Calculated properties

crystal & space group & functional & result \\
\hline
FePd12Ga3 & P4/mmm, No. 123 & r²SCAN & energy above hull 49 meV/atom; cohesive energy 4.27 eV/atom; states at Fermi level 0.75 per eV per atom; unenhanced Sommerfeld coefficient 28.3 mJ/(mol K²); density 10.97 g/cm³ \\
Mn2CrSe3S & Cm & r²SCAN & isochoric heat capacity (50 K) 49.7 J/(mol K); isochoric heat capacity (100 K) 109.9 J/(mol K); isochoric heat capacity (200 K) 152.6 J/(mol K); isochoric heat capacity (298 K) 163.8 J/(mol K); isochoric heat capacity (600 K) 172.2 J/(mol K); isochoric heat capacity (1000 K) 173.6 J/(mol K) \\
Y2CoC & Immm, No. 71 & r²SCAN+rVV10 & energy above hull 48 meV/atom; cohesive energy 5.64 eV/atom; states at Fermi level 0.58 per eV per atom; unenhanced Sommerfeld coefficient 5.48 mJ/(mol K²); density 5.10 g/cm³ \\
YBi2O4Se & P4/mmm & r²SCAN & energy above hull 45 meV/atom; cohesive energy 4.73 eV/atom; states at Fermi level 0.20 per eV per atom; unenhanced Sommerfeld coefficient 3.76 mJ/(mol K²); density 7.90 g/cm³; formation energy with spin-orbit coupling -1.805 eV/atom \\
Ir2FeAl & Fm-3m, No. 225 & r²SCAN & energy above hull 20 meV/atom; cohesive energy 6.24 eV/atom; states at Fermi level 0.50 per eV per atom; unenhanced Sommerfeld coefficient 4.72 mJ/(mol K²); density 14.34 g/cm³; formation energy with spin-orbit coupling -0.592 eV/atom \\
Pd3Te & Fm-3m, No. 225 & r²SCAN & energy above hull 60 meV/atom; cohesive energy 3.86 eV/atom; states at Fermi level 0.42 per eV per atom; unenhanced Sommerfeld coefficient 3.92 mJ/(mol K²); density 11.03 g/cm³; formation energy with spin-orbit coupling -0.202 eV/atom \\
Yb2Sn & P63/mmc & r²SCAN & isochoric heat capacity (50 K) 47.4 J/(mol K); isochoric heat capacity (100 K) 65.7 J/(mol K); isochoric heat capacity (200 K) 72.3 J/(mol K); isochoric heat capacity (298 K) 73.8 J/(mol K); isochoric heat capacity (600 K) 74.4 J/(mol K); isochoric heat capacity (1000 K) 74.7 J/(mol K) \\
CuHfN2 & I41/amd, No. 141 & PBEsol+DMFT & electronic heat capacity coefficient γ 3.380 mJ/(mol K²) \\